DFT results

## NbMo2C3 (space group P-62c)
OFR2 results
conventional cell volume (Z = 2): 128.3 Å³

## K4RuO5 (space group C2)
r2SCAN results
cell volume V: 358.6 Å³
number of atoms in the cell: 20

## Ca2CdZnSe4 (space group Pmm2)
PET-MAD-S 1.6+D3(BJ) (machine-learned potential) results
volume of the unit cell: 237.6 Å³
number of atoms in the cell: 8

## Si4GeC (space group Pm)
GFN1-xTB (tight binding) results
conventional cell volume: 214.3 Å³
number of atoms in the cell: 12

## rock-salt BaO (space group Fm-3m)
PBE+D3 results
unit-cell volume (8 atoms): 169.0 Å³

## Hf2Co7 (space group Fmmm)
r2SCAN results
cell volume (Z = 4): 462.6 Å³

## Rh2PdZn3 (space group P4/mmm)
r2SCAN results
unit cell volume: 80.88 Å³
number of atoms in the cell: 6
volume per atom: 13.48 Å³

## Ti2Ta8O (space group C2/m)
r2SCAN results
unit cell volume (22 atoms): 362.6 Å³